Computed values

Mg₆Ge₂Si (Immm, No. 71) by HSE06+SOC => undoped Seebeck coefficient (300 K) -199 μV/K, undoped Seebeck coefficient (600 K) -76 μV/K, undoped Seebeck coefficient (900 K) -46 μV/K
Cu3NbTe3Se (R3m) by HSE06+SOC => undoped Seebeck coefficient (900 K) 332 μV/K
Cd₂CaP₂ (P3̄m1, No. 164) by HSE06+SOC => undoped Seebeck coefficient (900 K) -411 μV/K
ordered BeSiAs₀.₅P₁.₅ (C2, No. 5) by HSE06+SOC => undoped Seebeck coefficient (900 K) -27 μV/K
ZnIn3AsTe4 (P1) by r2SCAN+SOC (remark: The undoped crystal's own electrons and holes change the coefficient by 10 μV/K or more up to 10¹⁸ per cm³ at 900 K, and the second set's often at heavier doping and lower temperature too. Those values hang on the gap, and on giving electrons and holes the same relaxation time. r2SCAN usually makes a gap too narrow. HSE06 gives these bands a gap of 1.20 eV) => undoped Seebeck coefficient (600 K) -488 μV/K, undoped Seebeck coefficient (900 K) -307 μV/K
PrCuPb (P63/mmc) by r2SCAN+SOC (remark: The undoped crystal's own electrons and holes change the coefficient by 10 μV/K or more up to 10²¹ per cm³ at 300 K, up to 10²¹ at 600 K and up to 10²¹ at 900 K, and the second set's often at heavier doping and lower temperature too. Those values, of which some even have their sign reversed, hang on the overlap, and on giving electrons and holes the same relaxation time. r2SCAN can close a real gap. In the DFT code and without spin-orbit coupling, HSE06 gives these bands no gap) => undoped Seebeck coefficient (a, 300 K) -9 μV/K, undoped Seebeck coefficient (a, 600 K) -19 μV/K, undoped Seebeck coefficient (a, 900 K) -24 μV/K, undoped Seebeck coefficient (c, 300 K) 5 μV/K, undoped Seebeck coefficient (c, 600 K) -1 μV/K, undoped Seebeck coefficient (c, 900 K) -14 μV/K
TaO₂ (I4₁/a, No. 88) by r2SCAN+SOC (remark: The undoped crystal's own electrons and holes change the coefficient by 10 μV/K or more up to 10¹⁹ per cm³ at 600 K and up to 10²⁰ at 900 K, and the second set's often at heavier doping and lower temperature too. Those values, of which some even have their sign reversed, hang on the gap, and on giving electrons and holes the same relaxation time. r2SCAN usually makes a gap too narrow. HSE06 gives these bands a gap of 1.32 eV; The holes are so heavy that they may hop rather than move in bands, which the calculation assumes) => undoped Seebeck coefficient (a, 600 K) -469 μV/K, undoped Seebeck coefficient (a, 900 K) -305 μV/K, undoped Seebeck coefficient (c, 600 K) -83 μV/K, undoped Seebeck coefficient (c, 900 K) -96 μV/K
AgPSe (Pnma) by r2SCAN+SOC (remark: The undoped crystal's own electrons and holes change the coefficient by 10 μV/K or more up to 10²⁰ per cm³ at 300 K, up to 10²⁰ at 600 K and up to 10²¹ at 900 K, and the second set's often at heavier doping and lower temperature too. Those values, of which some even have their sign reversed, hang on the overlap, and on giving electrons and holes the same relaxation time. r2SCAN can close a real gap) => undoped Seebeck coefficient (a, 300 K) 27 μV/K, undoped Seebeck coefficient (a, 600 K) 60 μV/K, undoped Seebeck coefficient (a, 900 K) 76 μV/K, undoped Seebeck coefficient (b, 300 K) -40 μV/K, undoped Seebeck coefficient (b, 600 K) -51 μV/K, undoped Seebeck coefficient (b, 900 K) -50 μV/K
In₂AgSbTe₂ (Cmc2₁, No. 36) by HSE06+SOC => undoped Seebeck coefficient (a, 300 K) -593 μV/K, undoped Seebeck coefficient (a, 600 K) -336 μV/K, undoped Seebeck coefficient (a, 900 K) -269 μV/K, undoped Seebeck coefficient (b, 300 K) -396 μV/K, undoped Seebeck coefficient (b, 600 K) -241 μV/K, undoped Seebeck coefficient (b, 900 K) -197 μV/K
ordered ZnTe₀.₅S₀.₅ (P4̄m2, No. 115) by HSE06+SOC => undoped Seebeck coefficient (a, 900 K) -344 μV/K, undoped Seebeck coefficient (c, 900 K) -703 μV/K
Au₂ZnO₄ (I4₁/a, No. 88) by r2SCAN+SOC => undoped Seebeck coefficient (900 K) 622 μV/K
FeNbP (Pnma, No. 62) by r2SCAN+SOC (remark: The undoped crystal's own electrons and holes change the coefficient by 10 μV/K or more up to 10²¹ per cm³ at 300 K, up to 10²¹ at 600 K and up to 10²¹ at 900 K, and the second set's often at heavier doping and lower temperature too. Those values, of which some even have their sign reversed, hang on the overlap, and on giving electrons and holes the same relaxation time. r2SCAN can close a real gap) => undoped Seebeck coefficient (a, 300 K) -2 μV/K, undoped Seebeck coefficient (a, 600 K) -2 μV/K, undoped Seebeck coefficient (a, 900 K) -1 μV/K, undoped Seebeck coefficient (b, 300 K) -11 μV/K, undoped Seebeck coefficient (b, 600 K) -16 μV/K, undoped Seebeck coefficient (b, 900 K) -14 μV/K
Ag2BeSnTe4 (I-42m) by r2SCAN+SOC (remark: The undoped crystal's own electrons and holes change the coefficient by 10 μV/K or more up to 10²⁰ per cm³ at 300 K, up to 10²⁰ at 600 K and up to 10²¹ at 900 K, and the second set's often at heavier doping and lower temperature too. Those values, of which some even have their sign reversed, hang on the overlap, and on giving electrons and holes the same relaxation time. r2SCAN can close a real gap) => undoped Seebeck coefficient (a, 300 K) -18 μV/K, undoped Seebeck coefficient (a, 600 K) -33 μV/K, undoped Seebeck coefficient (a, 900 K) -36 μV/K, undoped Seebeck coefficient (c, 300 K) 58 μV/K, undoped Seebeck coefficient (c, 600 K) 103 μV/K, undoped Seebeck coefficient (c, 900 K) 136 μV/K
SnAg₂BaS₄ (I222, No. 23) by HSE06+SOC => undoped Seebeck coefficient (a, 900 K) -247 μV/K, undoped Seebeck coefficient (b, 900 K) 36 μV/K, undoped Seebeck coefficient (c, 900 K) -209 μV/K
ordered In₀.₅Ga₀.₅N (Pmc2₁, No. 26) by r2SCAN+SOC (remark: The undoped crystal's own electrons and holes change the coefficient by 10 μV/K or more up to 10¹⁸ per cm³ at 900 K, and the second set's often at heavier doping and lower temperature too. Those values hang on the gap, and on giving electrons and holes the same relaxation time. r2SCAN usually makes a gap too narrow. HSE06 gives these bands a gap of 1.60 eV) => undoped Seebeck coefficient (600 K) -582 μV/K, undoped Seebeck coefficient (900 K) -388 μV/K
Sr3GaP3 (Cmce) by HSE06+SOC => undoped Seebeck coefficient (900 K) -297 μV/K
Ag₂SiTe₃ (Cc, No. 9) by r2SCAN+SOC (remark: The undoped crystal's own electrons and holes change the coefficient by 10 μV/K or more up to 10¹⁸ per cm³ at 600 K and up to 10¹⁹ at 900 K, and the second set's often at heavier doping and lower temperature too. Those values hang on the gap, and on giving electrons and holes the same relaxation time. r2SCAN usually makes a gap too narrow. HSE06 gives these bands a gap of 0.94 eV) => undoped Seebeck coefficient (best conducting, 300 K) -346 μV/K, undoped Seebeck coefficient (best conducting, 600 K) -193 μV/K, undoped Seebeck coefficient (best conducting, 900 K) -107 μV/K, undoped Seebeck coefficient (second, 300 K) -678 μV/K, undoped Seebeck coefficient (second, 600 K) -378 μV/K, undoped Seebeck coefficient (second, 900 K) -209 μV/K
cubic TlI by HSE06+SOC => undoped Seebeck coefficient (900 K) -224 μV/K
Al₂SrSb₂ (R3̄m, No. 166) by r2SCAN+SOC (remark: The undoped crystal's own electrons and holes change the coefficient by 10 μV/K or more up to 10¹⁸ per cm³ at 300 K, up to 10¹⁹ at 600 K and up to 10¹⁹ at 900 K, and the second set's often at heavier doping and lower temperature too. Those values, of which some even have their sign reversed, hang on the gap, and on giving electrons and holes the same relaxation time. r2SCAN usually makes a gap too narrow. HSE06 gives these bands a gap of 0.29 eV) => undoped Seebeck coefficient (600 K) -43 μV/K, undoped Seebeck coefficient (900 K) -54 μV/K
ZnCu₂SiTe₂Se₂ (C2, No. 5) by HSE06+SOC => undoped Seebeck coefficient (600 K) -556 μV/K, undoped Seebeck coefficient (900 K) -351 μV/K
chalcopyrite SnZnN₂ (I4̄2d, No. 122) by HSE06+SOC => undoped Seebeck coefficient (900 K) -448 μV/K
ordered GeTe₀.₂Se₀.₈ (C2/m, No. 12) by HSE06+SOC => undoped Seebeck coefficient (best conducting, 300 K) 327 μV/K, undoped Seebeck coefficient (best conducting, 600 K) 151 μV/K, undoped Seebeck coefficient (best conducting, 900 K) 100 μV/K, undoped Seebeck coefficient (second, 300 K) 230 μV/K, undoped Seebeck coefficient (second, 600 K) 120 μV/K, undoped Seebeck coefficient (second, 900 K) 84 μV/K
BaAg2GeSe2S2 (C2) by r2SCAN+SOC (remark: The undoped crystal's own electrons and holes change the coefficient by 10 μV/K or more up to 10¹⁸ per cm³ at 900 K, and the second set's often at heavier doping and lower temperature too. Those values hang on the gap, and on giving electrons and holes the same relaxation time. r2SCAN usually makes a gap too narrow. HSE06 gives these bands a gap of 1.29 eV) => undoped Seebeck coefficient (600 K) -64 μV/K, undoped Seebeck coefficient (900 K) -41 μV/K
NbSiAs (P4/nmm, No. 129) by r2SCAN+SOC (remark: The undoped crystal's own electrons and holes change the coefficient by 10 μV/K or more up to 10²¹ per cm³ at 300 K, up to 10²¹ at 600 K and up to 10²¹ at 900 K, and the second set's often at heavier doping and lower temperature too. Those values, of which some even have their sign reversed, hang on the overlap, and on giving electrons and holes the same relaxation time. r2SCAN can close a real gap. HSE06 gives these bands no gap) => undoped Seebeck coefficient (a, 300 K) 10 μV/K, undoped Seebeck coefficient (a, 600 K) 4 μV/K, undoped Seebeck coefficient (a, 900 K) 0 μV/K, undoped Seebeck coefficient (c, 300 K) -12 μV/K, undoped Seebeck coefficient (c, 600 K) -29 μV/K, undoped Seebeck coefficient (c, 900 K) -37 μV/K
SnZnAg₂Te₂S₂ (Fmm2, No. 42) by HSE06+SOC => undoped Seebeck coefficient (300 K) -221 μV/K, undoped Seebeck coefficient (600 K) -84 μV/K, undoped Seebeck coefficient (900 K) -47 μV/K
WMo3Te2Se6 (P3m1) by r2SCAN+SOC (remark: The undoped crystal's own electrons and holes change the coefficient by 10 μV/K or more up to 10¹⁸ per cm³ at 600 K and up to 10²⁰ at 900 K, and the second set's often at heavier doping and lower temperature too. Those values, of which some even have their sign reversed, hang on the gap, and on giving electrons and holes the same relaxation time. r2SCAN usually makes a gap too narrow. HSE06 gives these bands a gap of 0.83 eV) => undoped Seebeck coefficient (a, 300 K) -122 μV/K, undoped Seebeck coefficient (a, 600 K) -126 μV/K, undoped Seebeck coefficient (a, 900 K) -123 μV/K
Ag₅PO₄Se (P4/nmm, No. 129) by HSE06+SOC => undoped Seebeck coefficient (a, 900 K) -52 μV/K, undoped Seebeck coefficient (c, 900 K) -578 μV/K
Ca4BiAsO (I4mm) by HSE06+SOC => undoped Seebeck coefficient (600 K) -30 μV/K, undoped Seebeck coefficient (900 K) -38 μV/K
Sn₃S₄ (R3̄m, No. 166) by r2SCAN+SOC (remark: The undoped crystal's own electrons and holes change the coefficient by 10 μV/K or more up to 10²¹ per cm³ at 300 K, up to 10²¹ at 600 K and up to 10²¹ at 900 K, and the second set's often at heavier doping and lower temperature too. Those values hang on the overlap, and on giving electrons and holes the same relaxation time. r2SCAN can close a real gap. HSE06 gives these bands no gap) => undoped Seebeck coefficient (a, 300 K) 13 μV/K, undoped Seebeck coefficient (a, 600 K) 9 μV/K, undoped Seebeck coefficient (a, 900 K) 11 μV/K, undoped Seebeck coefficient (c, 300 K) 11 μV/K, undoped Seebeck coefficient (c, 600 K) 13 μV/K, undoped Seebeck coefficient (c, 900 K) 17 μV/K
stannite HgCu₂GeS₄ by HSE06+SOC => undoped Seebeck coefficient (600 K) -588 μV/K, undoped Seebeck coefficient (900 K) -376 μV/K
Zn₂Sr₂Sb₂O (P6₃/mmc, No. 194) by HSE06+SOC => undoped Seebeck coefficient (a, 600 K) 49 μV/K, undoped Seebeck coefficient (a, 900 K) -36 μV/K
BiMgBa₂Sb (Cmc2₁, No. 36) by r2SCAN+SOC (remark: The undoped crystal's own electrons and holes change the coefficient by 10 μV/K or more up to 10¹⁸ per cm³ at 900 K, and the second set's often at heavier doping and lower temperature too. Those values hang on the gap, and on giving electrons and holes the same relaxation time. r2SCAN usually makes a gap too narrow. HSE06 gives these bands a gap of 0.82 eV) => undoped Seebeck coefficient (600 K) -105 μV/K, undoped Seebeck coefficient (900 K) -97 μV/K